Calculated properties

wurtzite GaP by optB88-vdW -> unit cell volume 84.25 Å³, number of formula units Z 2
PbZn3Se3Te (space group Pmm2) by DFT (r2SCAN) -> unit cell volume 222.4 Å³, number of formula units Z 1, volume per atom 27.80 Å³
AgMgZnGaS4 (space group I-4) by hybrid DFT (HSE06) -> cell volume V (16 atoms) 343.4 Å³
Cs3VOF5 (space group I4mm) by r²SCAN+U -> volume of the conventional unit cell 419.0 Å³, number of formula units Z 2
NbTiAl10 (space group P312) by vdW-DF-cx -> volume of the unit cell 193.8 Å³, number of atoms in the cell 12
Y2LaSi6 (space group P6/mmm) by OFR2 -> conventional cell volume (Z = 1) 176.5 Å³, volume per atom 19.61 Å³
Sc3InN4 (space group I4/mmm) by MACE-MPA-0 (machine-learned potential) -> cell volume V 188.6 Å³, number of formula units Z 2, volume per atom 11.79 Å³
InCu3O2 (space group R-3m) by MACE-MPA-0 (machine-learned potential) -> volume of the unit cell (hexagonal axes, 18 atoms) 287.7 Å³, volume per atom 15.98 Å³
spinel Sn3N4 (space group Fd-3m) by DFT (LDA) -> cell volume V (56 atoms) 722.4 Å³
Hf2InN (space group R-3m) by AM05 -> unit cell volume (hexagonal axes) 195.9 Å³, number of atoms in the cell 12, volume per atom 16.33 Å³
AcAlPuO6 (space group P312) by r²SCAN+U -> cell volume V (Z = 1) 130.2 Å³
Ta2GaSi (space group R3m) by DFT (PBEsol) -> unit cell volume (hexagonal axes, 12 atoms) 204.9 Å³
ScHfSb (space group P4/nmm) by DFT (r2SCAN) -> unit cell volume 136.9 Å³, number of atoms in the cell 6, volume per atom 22.82 Å³
Zr6Cu5Al (space group Immm) by DFT (r2SCAN) -> volume of the conventional unit cell 425.0 Å³, number of formula units Z 2, volume per atom 17.71 Å³
Zr4CuP (space group P4/mcc) by DFT (r2SCAN) -> volume of the unit cell 226.2 Å³, number of formula units Z 2, volume per atom 18.85 Å³
Ga4As3Bi (space group Pmm2) by CHGNet 0.3.0 (machine-learned potential) -> unit cell volume 206.9 Å³, number of atoms in the cell 8